{"formula": "RuGe₂", "sg": "C2/m", "xc": "DFT (r2SCAN)", "elastic stiffness C11 [GPa]": 411, "elastic stiffness C12 [GPa]": 87.2, "elastic stiffness C13 [GPa]": 82.4, "elastic stiffness C22 [GPa]": 209, "elastic stiffness C23 [GPa]": 84.2, "elastic stiffness C33 [GPa]": 275}
{"formula": "Sc₅GaN₆", "sg": "Cm", "xc": "DFT (r2SCAN)", "low-frequency dielectric constant": 12.1}
{"formula": "CaLaMg₂Sn₂", "sg": "P-3m1", "xc": "DFT (r2SCAN)", "ρλ along the worst axis [×10⁻¹⁶ Ω m²]": 102}
{"formula": "La₃CrTi₃O₁₂", "sg": "P1", "xc": "r²SCAN+U shifted to the HSE06 gap", "principal refractive index at 589 nm approximately along b*": 2.31, "n(589 nm) at 15° from c": 2.33, "refractive index at 589 nm in a direction 16° from the a axis": 2.33}